Computed values

At the r2SCAN, intrinsic part, bands filled at 300 K level, Ta<sub>3</sub>O<sub>2</sub> (tantalum oxide) (P4/mmm) shows a spin-Hall conductivity (SHC) at the r²SCAN level of -125 ħ/e S/cm and a r2SCAN spin Hall conductivity with spin polarization parallel to the spin current of 56 ħ/e S/cm.